compound  space group  method  unit cell volume (hexagonal axes) [Å³]  number of atoms in the cell
Mg3N2  R-3c  DFT (PBEsol)  360.6  30